Calculated properties

HfMnSr$_2$Se$_5$ (No. 36) / r2SCAN+rVV10 / magnitude of the Mn spin magnetic moment with spin-orbit coupling 4.12 Bohr magnetons
C$_4$H$_{14}$O$_6$P$_2$Sn (No. 14), electron carriers / HSE06 with spin–orbit coupling / thermoelectric power at 900 K and a carrier density of 1e+18 cm⁻³ -738 μV K⁻¹ / thermoelectric power at 900 K and a carrier density of 1e+19 cm⁻³ -540 μV K⁻¹ / thermoelectric power at 900 K and a carrier density of 1e+20 cm⁻³ -342 μV K⁻¹ / thermoelectric power at 900 K and a carrier density of 1e+21 cm⁻³ -145 μV K⁻¹
HfCaN$_2$ (No. 141) / HSE12s / theoretical energy band gap 1.13 eV
AuSc$_2$YC (No. 123) / r²SCAN / enthalpy of formation -0.67 eV per atom